DFT results

AgCuZn2 in P4/mmm
functional: DFT-r2SCAN
V/N: 14 Å3/atom

ZnIn2TeS3 in P2/m
functional: r2SCAN+rVV10
C46: -7.1 GPa